{"compound": "CuZrSi", "space_group": "Pnma, no. 62", "method": "r2SCAN", "volume of the unit cell [Å³]": 185.3, "number of atoms in the cell": 12}
{"compound": "Zn2Ni3Pd3N2", "space_group": "P4mm, no. 99", "method": "MACE-MPA-0 (machine-learned potential)", "volume of the unit cell (10 atoms) [Å³]": 124.3}
{"compound": "PtK4Te4", "space_group": "Pmmm, no. 47", "method": "optB86b-vdW", "volume of the unit cell (Z = 1) [Å³]": 310.0}
{"compound": "brucite-type hydrated lime", "method": "PBE", "volume of the unit cell (5 atoms) [Å³]": 56.90, "volume per atom [Å³]": 11.38}